Simulation summary

- TiCoY2O6 [P21/c, monoclinic]: HSE06 highest Co on-site moment magnitude within atom-centered spheres 2.62 μ_B
- P63/mmc Zr(0001) on Cmcm TiSi2(001), fit 3: r2SCAN+rVV10 work per unit area to separate the interface into two free surfaces 3.83 J m-2, minimum interfacial distance 2.65 angstrom, ΔΦ (Zr relative to TiSi2) -0.163 eV
- BaMg2As2 (10-11) [P-3m1] on top of PbSe (100) [Fm-3m]: r2SCAN+rVV10 work per unit area to separate the interface into two free surfaces 0.80 J m-2, minimum interfacial distance 2.65 angstrom, interface dipole -0.95 eV
- Al4BaO7 [C2/c, monoclinic]: r2SCAN bulk-to-shear modulus ratio 2.13, longitudinal wave speed cL 7.00 km s⁻¹, speed of sound (transverse waves) 3.76 km s⁻¹, vm 4.20 km s⁻¹, Debye temperature TD 521 K, minimum lattice contribution to the thermal conductivity 1.4 W/(m·K)
- MnDy2SbO7 [Imma, orthorhombic]: r2SCAN+U V/N 12.1 Å³ per atom
- La2NSeF [C2/m, monoclinic], hole-type charge carriers: r2SCAN + spin-orbit coupling Seebeck coefficient at 300 K and a carrier concentration of 1e+18 cm⁻³ 688 uV/K, Seebeck coefficient at 300 K and a carrier concentration of 1e+19 cm⁻³ 490 uV/K, Seebeck coefficient at 300 K and a carrier concentration of 1e+20 cm⁻³ 291 uV/K, Seebeck coefficient at 300 K and a carrier concentration of 1e+21 cm⁻³ 94 uV/K
- TiPb2CsCl8 [P-1, triclinic]: r2SCAN+U+rVV10 Cl 3p electron count per atom (filled states) 5.5, mean energy of the filled chlorine 3p states measured from the valence band edge -2.97 eV
- TaCr3Ag2S8 [P2/m, monoclinic]: r2SCAN shifted to the HSE06 gap calculated onset–gap separation (E_onset − E_gap) 0.06 eV, threshold energy for direct absorption of 10 per micrometer 1.90 eV, absorption coefficient at 589 nm from direct transitions 27 per μm, photovoltaic efficiency limit of a 0.5 μm film from direct optical transitions 31.4 %
- Sc5AsTe4 [Immm]: PBEsol E_f -1.23 eV atom⁻¹
- Sn2SrBaSe4 [P2/m, monoclinic]: optB88-vdW conduction-band effective mass 0.23 m₀
- Sr2BiSnO6 [P21/c]: r2SCAN worst-axis resistivity scaling figure of merit ρ0 × λ 47.4 ×10⁻¹⁶ Ω m²
- CeCs2Cl6 [P-3m1, trigonal]: HSE06 high-frequency dielectric constant ε∞ 2.99, refractive index 1.73, birefringence 0.036, R (below Eg) 0.072, electronic contribution to the polarizability 27.2 Å³ per formula unit